DFT results

Q: What does r2SCAN give for Ba2LaBiO6 [C2/m]?
A: The bulk over shear modulus is 2.67, the longitudinal sound speed is 4.96 km/s, the transverse sound speed is 2.48 km/s, the mean sound speed is 2.78 km/s, the Debye temperature is 322 K and the minimum lattice thermal conductivity is 0.83 W/(m K).